DFT results

Calculations on P63/mmc Re(0001)/Fd-3m Lu2Sn2O7(110) with r²SCAN+rVV10 yield a shortest film–substrate distance of 2.07 Å and an interface dipole potential step ΔV of 1.34 eV.